Simulation summary

HSE06 predicts that TaSbO4 (C2/c) has a conventional cell volume (Z = 4) of 328.8 Å³ and a volume per atom of 13.70 Å³.

r2SCAN+U gives Al3VO6 (R3) a conventional cell volume (hexagonal axes, 30 atoms) of 268.2 Å³ and a volume per atom of 8.940 Å³.